Simulation summary

derived from AMSET without the carriers' screening of phonons (r²SCAN's bands fitted to HSE06's, with spin-orbit coupling), and from the phonons' Boltzmann equation (r²SCAN+rVV10) gives PtS2 (P-3m1) (temperature: 300) a p-type zT_max at 600 K with κ_lat extrapolated from 300 K of 0.040.